| crystal | symmetry | theory | conventional cell volume [Å³] | number of formula units Z |
|---|---|---|---|---|
| orthorhombic La₃Sc | Imm2 | DFT (PBEsol) | 253.1 | 2 |